DFT results

Formula; Symmetry; System; Method; Remark; Result
tetragonal RbNbO3 (rubidium niobate); P4mm, #99; -; DFT-r2SCAN; -; "lowest optical phonon at the zone centre (negative if imaginary) 113.7 cm⁻¹; mean electronic relative permittivity 3.890; long-wavelength refractive index (mean over directions) 1.972; birefringence (extraordinary less ordinary index) -0.305"
orthorhombic lead zirconium sulfide PbZrS3; Pnma, #62; temp. 300 K; DFT-r2SCAN; -; "frequency below which heat is carried (50%) 44 cm-1; frequency below which heat is carried (90%) 129 cm-1"
Cs2NaVI6; P-3m1; +3% shear strain between [1-100] and [0001]; DFT-HSE06; -; largest spin moment on one atom 1.996 μB
triclinic C16H20Cl2FeMnN6O2(010) surface; P-1, #2; top layer H, then N; r²SCAN+rVV10; -; tensile surface stress averaged over directions 0.0 N/m
LaCu4P3; P4/nmm; neutral P vacancy, site 2c at 0.25 0.25 0.47, P-rich; DFT-r2SCAN; ends as Cu on P's site beside a vacancy of Cu; formation energy 1.72 eV
tetragonal Rh4IrGa5 intermetallic; P4/mmm, #123; -; DFT-r2SCAN; -; mean interband ε2 from 800 to 2500 nm 19
monoclinic ordered In0.5Ga0.5N; Cm, #8; O replacing N (site 8 of 8), sublattice concentration 1/16; AM05; doubtful: it includes the strain energy of another functional's geometry; substitution energy -1.45 eV
cubic Cr7Sn intermetallic; Pm-3, #200; in the Cr7Ge lattice; AM05; -; density of states within about 0.2 eV of the Fermi level 0.870 states/eV per atom